Au3PSSe3 (Cm); DFT (PBEsol); lowest ω_opt(Γ) (< 0 if imaginary): 16.30 cm^-1
Sc2PdIn (P4/mmm); DFT (r2SCAN) (remark: metallic, and in good metals electrons carry most of the heat); Pugh ratio (K/G): 2.49; speed of sound (longitudinal): 4.66 km/s; transverse elastic wave velocity vt: 2.38 km/s; average speed of sound: 2.67 km/s; Debye characteristic temperature: 292 K; κ_min: 0.71 W/m·K
jadeite (NaAlSi2O6); DFT (r2SCAN); elastic constant C44: 98.7 GPa; elastic constant C55: 69.9 GPa; elastic constant C66: 88.3 GPa; elastic constant C15: 26.5 GPa; elastic constant C25: 15.2 GPa; elastic constant C35: 1.1 GPa
ScRu2Bi (No. 225); DFT (r2SCAN); Sc 3d orbital occupancy per atom: 1.9; scandium 3d band centre (filled states only, Fermi level at zero): -2.91 eV; Ru 4d orbital occupancy per atom: 7.6; ruthenium 4d band centre (filled states only, Fermi level at zero): -2.72 eV; Bi 6s orbital occupancy per atom: 1.5; bismuth 6s band centre (filled states only, Fermi level at zero): -12.82 eV
CaLaRhAu (Amm2); DFT (r2SCAN); N(EF): 0.53 per eV per atom
Sr2MnN2O8 (No. 12); PBEsol+DMFT; largest long-lived d-shell local moment in the paramagnetic state: 4.832 μ_B; largest unscreened (instantaneous) d-shell local moment: 4.849 μ_B
Y3TaO7 (No. 20), substitutional Ti impurity at the Ta site; r²SCAN with HSE06 band edges (remark: further charges may be stable); ZPL (e⁻ capture at q = 0): 4.20 eV; relaxation energy for electron capture in charge state 0: 1.28 eV; average vibrational quantum for electron capture by a centre of charge 0: 53 meV; lower bound on the Huang–Rhys factor S for electron capture in charge state 0: 24.3; classical barrier for nonradiative electron capture in the 0 charge state: 1.67 eV; vertical emission energy for radiative electron capture by the 0 state: 2.92 eV
SrCeO2I (Cmcm); r²SCAN+U shifted to the HSE06 gap; refractive index extrapolated to infinite wavelength: 1.94; ε∞: 3.76; refractive index at a wavelength of 589 nm: 1.99; long-wavelength refractive-index anisotropy: 0.085; birefringence at 589 nm: 0.094; direct absorption onset at α = 1 μm⁻¹: 3.01 eV
WPd2Ag(110) (No. 123), 5.9 Å thick; DFT (r2SCAN); work function: 4.6 eV
Ba2NpS6 (No. 137); r²SCAN+rVV10; E_hull: 0.0 meV/atom; atomisation energy per atom: 4.88 eV atom⁻¹; density ρ: 5.04 g/cm3; formation energy E_f calculated with spin–orbit coupling (SOC): -1.788 eV atom⁻¹
Ba4InP4 (No. 137); r²SCAN+rVV10; bulk modulus B0: 43 GPa
K2Ni(H2P2O7)2·2H2O(100) (No. 2), top layer H (out of HO), then O (out of HO) and K; r²SCAN+U; displacement of surface hydrogen atoms away from the middle of the slab: -1.09 Å